crystal; symmetry; theory; result
CuMg2InS4 (copper magnesium indium sulfide); I-42m; HSEsol; total magnetic moment 0.00 μB per formula unit
Rb3La2PaS6; C2/m; r2SCAN+rVV10; net moment per formula unit 0.00 μB